RuRh$_2$Pt$_9$ intermetallic (space group P4/mmm, no. 123) by r²SCAN → magnetic moment 0.00 μB/atom
silver magnesium fluoride AgMg$_2$F$_5$ (space group Cmcm, no. 63) by r²SCAN → shear modulus 30.2 GPa, Young's modulus 80.1 GPa, Poisson ratio 0.33, density 4.22 g/cm³, hydrostatic bulk modulus 70.8 GPa, universal anisotropy index 0.55
amorphous As47Ge22Se31 by r2SCAN+rVV10 (remark: a learned potential made the glass; this method failed its lab check; its conductivities tend to be low) → Allen-Feldman thermal conductivity (100 K) 0.150 W/(m K), Allen-Feldman thermal conductivity (150 K) 0.161 W/(m K), Allen-Feldman thermal conductivity (200 K) 0.165 W/(m K), Allen-Feldman thermal conductivity (250 K) 0.168 W/(m K), Allen-Feldman thermal conductivity (400 K) 0.171 W/(m K), Allen-Feldman thermal conductivity (500 K) 0.171 W/(m K)
In2SeS, sheet, two layers, parallel, S over a hollow by rev-vdW-DF2 → binding energy of the two layers 0.247 J/m²